DFT results

r²SCAN gives Sc4SiN3 [P63/mmc] a unit cell volume (Z = 2) of 210.7 Å³.
MACE-MPA-0 (machine-learned potential) predicts that IrCuAl [Pmmm] has a cell volume (Z = 3) of 148.4 Å³.
r²SCAN gives La2Ag6AlGa3 [P-6m2] a cell volume (12 atoms) of 244.0 Å³.
r²SCAN predicts that HfNbCN [P3m1] has a conventional cell volume (Z = 1) of 45.81 Å³.
PBEsol gives TiV3Al2C2 [P3m1] a volume of the conventional unit cell (8 atoms) of 96.88 Å³ and a volume per atom of 12.11 Å³.
PBEsol gives Pb2TiSnO6 [Pmm2] a unit cell volume (Z = 1) of 131.5 Å³ and a volume per atom of 13.15 Å³.
BEEF-vdW predicts that GeSi8C [R3m] has a unit cell volume (hexagonal axes, 30 atoms) of 561.6 Å³ and a volume per atom of 18.72 Å³.
r²SCAN gives La2Ni3RuSb4 [P-4m2] a unit cell volume of 206.5 Å³ and a number of atoms in the cell of 10.
PBEsol predicts that BeMg4Se5 [I-4] has a unit cell volume (Z = 2) of 480.7 Å³.
WC gives SnGe [F-43m] a unit-cell volume of 233.8 Å³ and a number of formula units Z of 4.
r²SCAN gives ErBe2Si2 [I4/mmm] a unit cell volume of 144.5 Å³ and a number of atoms in the cell of 10.
PBEsol predicts that AlB2 [P6/mmm] has a cell volume (Z = 1) of 25.40 Å³.
PBEsol gives NaNbSe2 [P63/mmc] a unit cell volume (Z = 2) of 159.7 Å³.
PBE gives NaBeP [P63/mmc] a cell volume V of 103.9 Å³ and a number of atoms in the cell of 6.
r²SCAN gives NpTe2 [P4/nmm] a cell volume V (6 atoms) of 183.4 Å³.
r2SCAN+rVV10 predicts that Be4P2S [I-4m2] has a cell volume of 187.9 Å³ and a number of formula units Z of 2.
PBE gives Ta2Si [I4/mcm] a unit cell volume (Z = 4) of 194.2 Å³ and a volume per atom of 16.18 Å³.
PW91 predicts that chalcopyrite CuAlS2 [I-42d] has a volume of the unit cell of 305.1 Å³ and a number of formula units Z of 4.
PET-OMat-S (machine-learned potential) predicts that Ga2Al4As5P [P3m1] has a unit-cell volume of 277.7 Å³, a number of atoms in the cell of 12 and a volume per atom of 23.14 Å³.
PBEsol gives SrYMg4Pt2 [Amm2] a cell volume V (Z = 2) of 360.0 Å³.
r²SCAN predicts that Y3InO [Pm-3m] has a volume of the conventional unit cell of 108.7 Å³ and a number of formula units Z of 1.
r²SCAN gives SrCaYO3 [C2/m] a unit-cell volume (24 atoms) of 355.0 Å³.
PBEsol predicts that InSnSb [P3m1] has a unit-cell volume (Z = 1) of 84.72 Å³.
PBEsol predicts that Cd2ZnSeTe2 [P3m1] has a volume of the conventional unit cell (6 atoms) of 180.5 Å³.
PBE+D3(BJ) predicts that In3GaAs3P [Amm2] has a unit cell volume of 421.8 Å³ and a number of formula units Z of 2.
LDA predicts that Mo2NbGe6 [C222] has a cell volume V of 270.8 Å³, a number of formula units Z of 2 and a volume per atom of 15.04 Å³.
MACE-MPA-0 (machine-learned potential) predicts that Ag3Sn [Imm2] has a volume of the conventional unit cell of 157.9 Å³ and a number of atoms in the cell of 8.
LDA+U predicts that Cd2Be4S5Se [R3m] has a cell volume V (hexagonal axes, 36 atoms) of 626.9 Å³.
PBEsol gives Hf2TaB6 [P6/mmm] a unit-cell volume of 85.56 Å³ and a number of formula units Z of 1.
r²SCAN predicts that PtZn [Pmmn] has a unit cell volume (4 atoms) of 58.40 Å³ and a volume per atom of 14.60 Å³.
r2SCAN+U predicts that Ca2CoTeO6 [P21/c] has a unit cell volume of 236.0 Å³ and a number of formula units Z of 2.
r²SCAN predicts that Au2ScRuO6 [P1] has a volume of the conventional unit cell (Z = 8) of 1055 Å³.